Simulation summary

Q: What does r2SCAN+rVV10 give for RbGaSn2O6 in C2/m?
A: The volume per atom is 14.1 Å^3/atom.

Q: What does r2SCAN+rVV10 give for CsCuBr2 in P4/nmm?
A: The volume per atom is 30.6 Å^3/atom.

Task: estimate the r2SCAN+rVV10 result for alpha-PtO2 in P-3m1.
Answer: volume per atom 11.4 Å^3/atom

Q: What does r2SCAN+rVV10 give for Cs2NaSbCl6 double perovskite in Fm-3m?
A: The volume per atom is 30.4 Å^3/atom.